Within GGA-PBEsol, Sc2ZrGaO (P4/mmm, No. 123) is found to have a resistivity times mean free path, ρλ (in the basal plane) of 12.41 10⁻¹⁶ Ω m², a resistivity times mean free path, ρλ (along c) of 16.48 10⁻¹⁶ Ω m², a Poisson's ratio (Hill average) of 0.293, a longitudinal speed of sound in a polycrystal of 6.155 km/s, a transverse speed of sound in a polycrystal of 3.329 km/s and an elastic Debye temperature of 437.3 K. Ca3In2Al (P4/mmm, No. 123) was studied in GGA-PBEsol, where its resistivity times mean free path, ρλ (in the basal plane) equals 12.66 10⁻¹⁶ Ω m², its resistivity times mean free path, ρλ (along c) equals 13.15 10⁻¹⁶ Ω m² and its Poisson's ratio (Hill average) equals 0.260. Within GGA-PBEsol, ZnNiP (I4/mmm) is found to have a resistivity times mean free path, ρλ (in the basal plane) of 13.14 10⁻¹⁶ Ω m², a resistivity times mean free path, ρλ (along c) of 34.53 10⁻¹⁶ Ω m², a Poisson's ratio (Hill average) of 0.313, a longitudinal speed of sound in a polycrystal of 5.819 km/s, a transverse speed of sound in a polycrystal of 3.034 km/s and an elastic Debye temperature of 431.8 K.